Calculated properties

## Ca3 O6 Te1 (R-3)
r2SCAN meta-GGA results
constant-volume heat capacity at 50 K: 19 J/(mol K)
constant-volume heat capacity at 100 K: 71 J/(mol K)
constant-volume heat capacity at 200 K: 151 J/(mol K)
constant-volume heat capacity at 298 K: 192 J/(mol K)
constant-volume heat capacity at 600 K: 232 J/(mol K)
constant-volume heat capacity at 1000 K: 243 J/(mol K)

## Bi1 Te2 Tl1 (R-3m)
r2SCAN+rVV10 results
constant-volume heat capacity at 50 K: 70.8 J/(mol K)
constant-volume heat capacity at 100 K: 90.8 J/(mol K)
constant-volume heat capacity at 200 K: 97.2 J/(mol K)
constant-volume heat capacity at 298 K: 98.8 J/(mol K)
constant-volume heat capacity at 600 K: 99.6 J/(mol K)
constant-volume heat capacity at 1000 K: 99.6 J/(mol K)